Simulation summary

Q: What does DFT (r2SCAN) give for MoWCrPdN (space group Pmmm)?
A: The unit cell volume is 64.28 Å³, the number of atoms in the cell is 5 and the volume per atom is 12.86 Å³.

Q: What does r2SCAN+rVV10 give for MnCo4Pd (space group P2/m)?
A: The unit cell volume is 72.13 Å³, the number of atoms in the cell is 6 and the volume per atom is 12.02 Å³.

Q: What does DFT (LDA) give for NaCl-type barium oxide?
A: The unit cell volume (8 atoms) is 162.1 Å³.

Q: What does DFT (r2SCAN) give for Hg₂CdSe₂Te (space group Imm2, #44)?
A: The unit cell volume (12 atoms) is 375.4 Å³.

Task: estimate the DFT (r2SCAN) result for Al₃Ga₂BiAs₆ (space group P3m1, #156).
Answer: unit cell volume (Z = 1) 296.8 Å³

Task: estimate the r2SCAN+D3(BJ) result for Sn4ZrS9Te (space group P3m1).
Answer: unit cell volume 356.8 Å³ and number of atoms in the cell 15

Task: estimate the DFT (r2SCAN) result for AlBe₂CN (space group R3m, #160).
Answer: unit cell volume (hexagonal axes) 124.2 Å³ and number of atoms in the cell 15

Task: estimate the DFT (r2SCAN) result for Ti₆C₂O (space group P3̄1m, #162).
Answer: unit cell volume (Z = 1) 114.0 Å³

Q: What does DFT (r2SCAN) give for rock salt neodymium monotelluride?
A: The unit cell volume is 266.2 Å³ and the number of atoms in the cell is 8.

Task: estimate the DFT (PBEsol) result for Al₂SrSi₂ (space group P3̄m1, #164).
Answer: unit cell volume 111.0 Å³ and number of formula units Z 1

Task: estimate the DFT (r2SCAN) result for AgBSe₂ (space group Cc, #9).
Answer: unit cell volume (16 atoms) 372.9 Å³

Task: estimate the DFT (r2SCAN) result for Pt₃Co₈ (space group C2/m, #12).
Answer: unit cell volume 268.8 Å³ and number of atoms in the cell 22

Task: estimate the DFT (PBEsol) result for CuCo₃NiTa (space group R3m, #160).
Answer: unit cell volume (hexagonal axes) 209.3 Å³ and number of atoms in the cell 18

Q: What does DFT (PBEsol) give for PbZnAc₂ (space group Fm3̄m, #225)?
A: The unit cell volume (16 atoms) is 506.6 Å³.

Q: What does DFT (r2SCAN) give for Sr₂BaSiO₅ (space group I4/mcm, #140)?
A: The unit cell volume (Z = 4) is 535.7 Å³ and the volume per atom is 14.88 Å³.

Q: What does optB86b-vdW give for Ti₂CSi MAX phase?
A: The unit cell volume is 102.5 Å³ and the number of atoms in the cell is 8.

Task: estimate the DFT (r2SCAN) result for Ag₂LaSi₂ (space group Fmmm, #69).
Answer: unit cell volume (Z = 4) 395.5 Å³

Q: What does OFR2 give for MnW₃ (space group Fm3̄m, #225)?
A: The unit cell volume is 236.0 Å³ and the number of formula units Z is 4.

Q: What does hybrid DFT (HSE06) give for Li2ThGeSe2S2 (space group P2/m)?
A: The unit cell volume (8 atoms) is 178.0 Å³.

Q: What does DFT (r2SCAN) give for InBC (space group P-6m2)?
A: The unit cell volume is 36.92 Å³, the number of formula units Z is 1 and the volume per atom is 12.31 Å³.

Task: estimate the DFT (r2SCAN) result for GaVMgO₄ (space group Imma, #74).
Answer: unit cell volume 287.4 Å³ and number of formula units Z 4

Task: estimate the DFT (PBEsol) result for NaCd2InS4 (space group I-42m).
Answer: unit cell volume 408.1 Å³ and number of formula units Z 2

Task: estimate the DFT (r2SCAN) result for CuLa₃GeSe₇ (space group P6₃, #173).
Answer: unit cell volume (Z = 2) 624.2 Å³ and volume per atom 26.01 Å³

Q: What does MACE-MPA-0 (machine-learned potential) give for ZnTe₂O₅ (space group Pbcn, #60)?
A: The unit cell volume (32 atoms) is 490.6 Å³.

Q: What does DFT (r2SCAN) give for NiCoZr₂Si₂ (space group Pmc2₁, #26)?
A: The unit cell volume (12 atoms) is 176.9 Å³ and the volume per atom is 14.74 Å³.

Q: What does DFT (PBEsol) give for Hf₂Ti₃Cr₂N₇ (space group R3m, #160)?
A: The unit cell volume (hexagonal axes) is 405.2 Å³ and the number of formula units Z is 3.

Q: What does DFT (r2SCAN) give for RbTlF2 (space group Pmc21)?
A: The unit cell volume is 176.6 Å³, the number of formula units Z is 2 and the volume per atom is 22.08 Å³.

Q: What does DFT (r2SCAN) give for HfPbSr₂Si₂O₁₀ (space group P1̄, #2)?
A: The unit cell volume (16 atoms) is 217.3 Å³.

Q: What does hybrid DFT (HSE06) give for YbTlS₂ (space group P6₃/mmc, #194)?
A: The unit cell volume is 201.4 Å³ and the number of atoms in the cell is 8.

Q: What does hybrid DFT (HSE06) give for LaNiGa3 (space group I4mm)?
A: The unit cell volume is 188.3 Å³ and the number of atoms in the cell is 10.

Task: estimate the DFT (LDA) result for Cu3AsSeS3 (space group R3m).
Answer: unit cell volume (hexagonal axes) 438.7 Å³, number of formula units Z 3 and volume per atom 18.28 Å³

Q: What does DFT (r2SCAN) give for silver gallium selenide (space group P3m1, #156)?
A: The unit cell volume (Z = 1) is 87.61 Å³.